{"formula": "TbPtIn5", "sg": "No. 123", "xc": "r2SCAN meta-GGA", "density [g/cm^3]": 9.44, "signed distance to the hull of all other phases (positive above) [meV atom⁻¹]": 23, "DOS at E_F [per eV per atom]": 0.38}
{"formula": "Sb2Te5", "sg": "C2/m", "case": "sheet, 1 layer", "xc": "r²SCAN+D3(BJ)", "cleaving energy [J/m2]": 0.23}
{"formula": "ZnIn2TeSe3", "sg": "No. 1", "xc": "r²SCAN+rVV10 and r²SCAN", "position of the strongest Raman peak [cm^-1]": 126, "percentage contribution of the strongest mode to the total integrated Raman intensity": 48, "differential Raman cross section per unit volume of the strongest line [×10⁻⁹ per cm per sr]": 6700, "total Raman scattering efficiency S [×10⁻⁹ per cm per sr]": 14000, "mean optical dielectric constant": 7.39}
{"formula": "Cs2EuF5", "sg": "C2/m", "xc": "r2SCAN meta-GGA", "electron band mass [m0]": 43.00}
{"formula": "Ca2AuSb", "sg": "No. 225", "case": "point defect C_Sb", "xc": "r²SCAN+rVV10 with HSE06 band edges", "(0/-) CTL above the VBM [eV]": 0.00, "(0/-) CTL below the CBM [eV]": 0.36}
{"formula": "Sc2C", "sg": "No. 141", "case": "lattice fixed to that of Sc2O", "xc": "r2SCAN meta-GGA", "density of electronic states g(E) within roughly 0.2 eV on either side of the Fermi level [states/eV per atom]": 0.553, "polarization-averaged intraband plasma energy [eV]": 1.903, "in-plane Drude plasma frequency [eV]": 1.722, "ħω_p,c [eV]": 2.220, "direction-averaged resistivity scaling figure of merit (ρ_0λ) [10⁻¹⁶ Ω m²]": 30.79, "basal-plane resistivity scaling figure of merit (ρ_0λ) [10⁻¹⁶ Ω m²]": 30.70}
{"formula": "Zr8SiC3", "sg": "R-3m", "case": "on the lattice of Ti8SiC3", "xc": "r2SCAN meta-GGA", "average nearest-neighbor distance [angstrom]": 2.224, "mean first-shell distance at the Zr site [angstrom]": 2.214}
{"formula": "Zr3SiO", "sg": "No. 63", "xc": "r2SCAN meta-GGA", "silicon electric field gradient (V_zz) [×10²¹ V/m²]": 0.80, "η_Q(Si)": 0.78, "oxygen electric field gradient (V_zz) [×10²¹ V/m²]": 2.73, "η_Q(O)": 0.05, "abs(C_Q) for O [MHz]": 1.69, "highest O NQR frequency [MHz]": 0.507}